Calculated properties

Mg2NbB6 [P6/mmm] was studied in DFT (r2SCAN), where its E_above_hull equals 0.0 meV/atom, its atomisation energy per atom equals 5.64 eV atom⁻¹, its density of states at the Fermi level equals 0.16 per eV per atom, its band-structure Sommerfeld coefficient γ$_{band}$ equals 3.33 mJ/(mol K²) and its D$_{calc}$ equals 4.09 g cm⁻³.